Calculated properties

1. Mg2Cd3HgTe6 [P-4m2], bismuth substitutional on magnesium (BiMg), 1 out of 8: PET-OMAD-S (machine-learned potential) ΔE_sub 2.20 eV
2. Hf2TaC [P4/nmm]: r²SCAN formation energy -0.54 eV per atom
3. Rb3La2YO6 [C2/m]: r²SCAN electron DOS effective mass 1.2 m₀, 300 K effective density of conduction-band states NC 3.5e+19 cm^-3, energy offset of the second conduction band from the first 0.66 eV, hole effective mass mp* 3.5 m₀, hole density-of-states effective mass 6.2 m₀, effective valence band density of states (300 K) 3.8e+20 cm^-3
4. Ba2Si [P-62m]: r²SCAN αs (opaque sample) 54 %, VLT (10 nm film) 30 %, spectral extent of optical hyperbolicity 0.00 eV, mean interband ε″ (800–2500 nm) 12